CuTe2 (space group Pa-3, cubic); rev-vdW-DF2; net magnetization: 0.00 μB per atom
InCrO3 (space group R-3, rhombohedral); r²SCAN; net magnetization: 0.00 μB per atom